- Ag<sub>3</sub>Ga<sub>2</sub>AlSe<sub>6</sub>(103) surface (I-4), outermost layer 3 Se, subsurface GaAl<sub>2</sub> and, on the other side, outermost layer 3 Ag, subsurface 3 Se, 3 Ag, 3 Se and 3 Ga: r²SCAN mean surface energy 0.39 J/m², mean tensile surface stress averaged over directions 0.0 N/m